Simulation summary

DFT-r2SCAN gives RuSbTe [Pmn2_1] an E_form of -0.28 eV atom⁻¹.
DFT-PBEsol predicts that a (010) slab of MnB4 (manganese tetraboride) [Pnnm] (d_slab = 16.0 Å) (remark: doubtful) has a magnetization M of 0.04 μB/atom.
DFT-r2SCAN gives ZnS (zinc(II) sulfide) [P3m1] (300 K) a lattice thermal conductivity of 26 W m⁻¹ K⁻¹, a κ_lat without phonon-isotope scattering of 29 W m⁻¹ K⁻¹, a κ_ph with boundary scattering for 100 nm grains of 8.9 W m⁻¹ K⁻¹, a phonon thermal diffusivity D_ph of 14 mm²/s, an isochoric volumetric heat capacity of 1.91 MJ/(m³ K) and a heat-capacity-weighted anharmonic linewidth (% of frequency) of 1.8. In the lab, ZnS (zincblende, F-43m) shows a thermal conductivity of 0.264 W/(cm K), or 26.4 W/(m K) (273 K).
DFT-r2SCAN gives Dy2Mn12P7 [P-6] a Dy-5d N(E_F) per eV per Dy atom of 0.47, a Mn-3d N(E_F) per eV per Mn atom of 0.69 and a P-3p N(E_F) per eV per P atom of 0.10.
DFT-r2SCAN predicts that La2Bi2OS4F [P-4m2] has an optical reflectivity R at 450 nm of 29 %, an optical reflectivity R at 550 nm of 26 %, an optical reflectivity R at 633 nm of 19 % and an optical reflectivity R at 650 nm of 17 %.
DFT (LDA) predicts that thiospinel CuV2S4 has an E_form of -0.87 eV atom⁻¹.
PET-OMat-S (machine-learned potential) predicts that a (101)-oriented U2BiN2 surface [I4/mmm] (d_slab = 3.7 Å) has a surface energy of 1.05 J m⁻².
r2SCAN+U with independent particles and HSE06's gap, at long wavelengths gives Nb3V3O8 [P2_1/m] (gap: HSE06, wavelength: 1550, thickness: 500) an index of refraction n(λ → ∞) at the independent-particle level of 3.00 and a zero-frequency birefringence at the independent-particle level of 0.916.